First-principles data

With r2SCAN+rVV10, we obtain for tetragonal KAu2Bi4 (space group P4_2/mnm) a magnetic moment per formula unit of 0.00 μB. With vdW-DF2, we obtain for C16 Zr2Ni a total spin moment of 0.00 μB/formula unit. Calculations on monoclinic NiP2 (space group P2_1/c) with r2SCAN meta-GGA yield a magnetic moment of 0.00 μB/formula unit. With r2SCAN meta-GGA, we obtain for half-Heusler TiRhBi a net moment of 0.00 μB/formula unit. Calculations on Ac2HgS4 (space group C2/m) with r2SCAN meta-GGA yield a total spin moment of 0.00 μB/formula unit. With r2SCAN meta-GGA, we obtain for BaO (space group P6222) a total spin moment of 0.00 μB per formula unit. With r2SCAN+rVV10, we obtain for trigonal MnSc2HfSe6 (space group P-31c) a total magnetic moment of 0.00 μB/formula unit. With DFT (PBEsol), we obtain for CaCu3Ti4O12 (space group Im-3) (remark: other calculations of this phase find no net moment) a total magnetic moment per formula unit of 2.91 μB. With r2SCAN+rVV10, we obtain for monoclinic C6O2N4F6 (space group P2_1/c) a total spin moment per formula unit of 0.00 μB. With r2SCAN meta-GGA, we obtain for monoclinic K3Ca2PtO6 (space group C2/m) a total spin moment of 1.00 μB/formula unit. Calculations on orthorhombic ZrCrAs (space group Pnma) with DFT-LDA yield a magnetic moment of 0.00 μB per formula unit. Calculations on Co3Cu2AgIn2 (space group R3m) with r2SCAN+rVV10 (remark: another spin order may be lower) yield a net magnetic moment of 5.04 μB per formula unit. Calculations on 1T-CrS2 with DFT-LDA yield a total magnetic moment of 2.05 μB/formula unit. Calculations on orthorhombic (AsF3)(BF3) (space group P2_12_12_1) with r2SCAN+rVV10 yield a magnetic moment per formula unit of 0.00 μB. Calculations on orthorhombic Li3ScTiV3Co5Ge5 (space group Imm2) with r2SCAN+rVV10 yield a magnetic moment per formula unit of 0.00 μB. Calculations on tetragonal Ac2HgCdIn2Ga4 (space group P-4m2) with r2SCAN meta-GGA yield a magnetic moment of 0.00 μB per formula unit. Calculations on tetragonal CoNi2 (space group I4/mmm) with r2SCAN+SOC yield a net moment of 3.18 μB/formula unit. Calculations on tetragonal SrMg6P2 (space group P4/mmm) with r2SCAN meta-GGA yield a magnetic moment of 0.00 μB per formula unit. With r2SCAN meta-GGA, we obtain for Hf4Zr3N (space group C2) a magnetic moment of 0.00 μB/formula unit. With r2SCAN meta-GGA, we obtain for Heusler LiPd2Ge (space group Fm-3m) a net magnetic moment of 0.00 μB per formula unit. Calculations on Ta5C4H (space group I4/m) with r2SCAN meta-GGA yield a total magnetic moment per formula unit of 0.00 μB. With r2SCAN meta-GGA, we obtain for Th2NiB10 (space group Pbam) a total spin moment of 0.00 μB/formula unit. Calculations on tetragonal K2LiFeH6 (space group P4/mmm) with DFT (PBE) (remark: another spin order may be lower) yield a net moment of 2.42 μB/formula unit. With DFT (PBEsol), we obtain for rhombohedral Ba2LaRuO6 (space group R-3) (remark: other calculations of this phase find no net moment) a net moment per formula unit of 2.99 μB.